the CoAl(110)/ε-TaN-structured TaN(11−20) interface was studied in r²SCAN+rVV10, where its separation work equals 2.51 J/m², its work of adhesion (limited to the metal's work of cohesion) equals 2.51 J/m², its contact angle θ equals 93.4 degrees and its equilibrium interface separation deq equals 1.72 Å.